1. potassium tetrafluoroaluminate [P4/mmm, #123], holes: HSE06 + spin-orbit coupling (remark: The holes are so heavy that they may hop rather than move in bands, which the calculation assumes) Seebeck coefficient at 600 K (doping 1e+18 per cm³) 886 μV/K, Seebeck coefficient at 600 K (doping 1e+19 per cm³) 688 μV/K, Seebeck coefficient at 600 K (doping 1e+20 per cm³) 490 μV/K, Seebeck coefficient at 600 K (doping 1e+21 per cm³) 293 μV/K
2. Lu8CNO6 [Fm-3m, #225]: SOGGA (remark: doubtful: it includes the strain energy of another functional's geometry) energy of formation -2.48 eV/atom
3. Y3In3HfSe8 [R-3m, #166]: r2SCAN + spin-orbit coupling valence spin splitting 0.00 meV, valence spin splitting coefficient α 0.00 eV Å, conduction spin splitting 0.00 meV, conduction spin splitting coefficient α 0.00 eV Å
4. AlCu [P6/mmm, #191], under uniaxial strain of +1.2% in the [1-100] direction: DFT-HSE06 lowest optical phonon at the zone centre (negative if imaginary) 70.11 cm⁻¹